[HSE12s] FeMnPt₄Ni₄ (P4mm) (remark: not the ground state; doubtful: the cell isn't fully relaxed): unit cell volume = 138.9 Å³, number of formula units Z = 1
[DFT-PBEsol] Ni₃Cu₂Ga (C2/m): cell volume V (12 atoms) = 133.1 Å³
[DFT-r2SCAN] Sc(BH4)3 (Fm-3c): unit-cell volume (Z = 8) = 1132 Å³
[DFT-r2SCAN] Ba₂₃SrBi₁₅O₆₀(NO₄) (R3m): conventional cell volume (hexagonal axes, Z = 3) = 5657 Å³
[rev-vdW-DF2] Bi₂RuFeO₆ (Pmm2) (remark: doubtful): volume of the conventional unit cell (10 atoms) = 133.6 Å³, volume per atom = 13.36 Å³
[DFT-PBEsol] AuInSn (C2/m): volume of the unit cell (Z = 4) = 289.6 Å³
[DFT-r2SCAN] CaLaIn2 (P4/mmm): unit cell volume (4 atoms) = 118.4 Å³
[DFT-r2SCAN] Tb₂CuGe₄O₁₂ (P-1): unit-cell volume = 252.3 Å³, number of formula units Z = 1